DFT results

r²SCAN+U+rVV10 run on RbNiInBr6 (P312) finished: unit cell volume (Z = 1) = 300.1 Å³
N12 run on Zr6GaZn (P-6m2) finished: unit cell volume = 161.7 Å³, number of atoms in the cell = 8, volume per atom = 20.21 Å³